Computed values

Task: estimate the rev-vdW-DF2 result for tetragonal lithium cobalt phosphate (LiCoPO₄) in No. 82.
Answer: volume of the unit cell 166.7 Å³, number of atoms in the cell 14 and volume per atom 11.91 Å³

Task: estimate the r2SCAN meta-GGA result for tetragonal AlMo₄V₅ in No. 123.
Answer: cell volume V 143.7 Å³, number of formula units Z 1 and volume per atom 14.37 Å³

Task: estimate the r²SCAN+D4 result for monoclinic LiAsTeS in No. 6.
Answer: unit-cell volume (4 atoms) 94.84 Å³

Q: What does r2SCAN meta-GGA give for triclinic FeMo₂O₁₂S₂ in No. 2?
A: The unit cell volume is 497.8 Å³ and the number of atoms in the cell is 34.

Task: estimate the r²SCAN+SOC result for V2GaB in P63/mmc.
Answer: unit cell volume (8 atoms) 98.73 Å³

Q: What does r2SCAN meta-GGA give for tetragonal CuAs₃ in No. 122?
A: The unit cell volume (16 atoms) is 345.8 Å³.

Q: What does r2SCAN meta-GGA give for orthorhombic Ni₂Co₃Mn in No. 38 (remark: doubtful)?
A: The cell volume (Z = 2) is 134.4 Å³.

Task: estimate the MACE-MPA-0 (machine-learned potential) result for monoclinic NiPt₅Co₂Si₈ in No. 8.
Answer: cell volume V (Z = 2) 447.7 Å³

Task: estimate the DFT (PBEsol) result for monoclinic CdSr₂BaTe₄ in No. 10.
Answer: conventional cell volume (8 atoms) 284.5 Å³

Task: estimate the r²SCAN+U result for rhombohedral CuFe₂P₃O₁₂ in No. 167.
Answer: cell volume (hexagonal axes) 1280 Å³ and number of formula units Z 6

Task: estimate the r²SCAN+rVV10 result for tetragonal InLa₄Sb₂ in No. 122.
Answer: volume of the conventional unit cell 921.5 Å³ and number of atoms in the cell 28

Task: estimate the r2SCAN meta-GGA result for tetragonal Al₂SiS in No. 122.
Answer: unit cell volume (Z = 4) 346.4 Å³

Task: estimate the SevenNet-0 (machine-learned potential) result for PbSi3Ge4 in P3m1 (remark: doubtful: it relaxed to a cell whose proportions differ from the given one's by over 8%).
Answer: unit cell volume 195.5 Å³ and number of atoms in the cell 8

Q: What does vdW-DF3-opt1 give for LaPtPdAu in Pmmm?
A: The unit-cell volume is 76.67 Å³ and the number of formula units Z is 1.

Task: estimate the rev-vdW-DF2 result for TlPb2S2F in P3m1.
Answer: volume of the conventional unit cell (Z = 1) 150.4 Å³

Q: What does HSE03 give for V2Al3Zn3 in C222 (remark: doubtful)?
A: The cell volume (Z = 2) is 236.6 Å³.